## ordered CdS$_{0.2}$Se$_{0.8}$ (space group R3m, No. 160)
r2SCAN+D3(BJ)-ATM+SOC results
directional harmonic mean hole mass ⟨1/m$_h$*⟩⁻¹: 0.246 m_e

## elpasolite YNaCs$_2$Br$_6$ (space group Fm$\bar{3}$m, No. 225), biaxial ε$_∥$ = +1.6%, (001) plane
LDA results
remark: doubtful
directional harmonic mean hole mass ⟨1/m$_h$*⟩⁻¹: 1.197 m_e

## Al4As3Sb (space group R3m), -1% uniaxial strain along [0001]
LAK results
directional harmonic mean hole mass ⟨1/m$_h$*⟩⁻¹: 0.284 m_e
E$_{strain}$: 1.044 meV atom⁻¹
uniaxial stress σ (positive in tension): -1.323 GPa

## C$_7$H$_8$S (space group P2$_1$, No. 4)
r2SCAN+D4 results
directional harmonic mean hole mass ⟨1/m$_h$*⟩⁻¹: 5.220 m_e

## SrSe (space group Pm-3m), on the lattice of BaSe
MS-B86bl results
directional harmonic mean hole mass ⟨1/m$_h$*⟩⁻¹: 0.443 m_e

## CrSrO$_4$ (space group Pnma, No. 62)
SG4 results
remark: doubtful
directional harmonic mean hole mass ⟨1/m$_h$*⟩⁻¹: 2.371 m_e

## B$_5$AlN$_4$P$_2$ (space group R3, No. 146)
TASK results
directional harmonic mean hole mass ⟨1/m$_h$*⟩⁻¹: 0.650 m_e

## Cu3Al2GaS6 (space group C2/m)
LDA+U results
remark: doubtful
directional harmonic mean hole mass ⟨1/m$_h$*⟩⁻¹: 0.601 m_e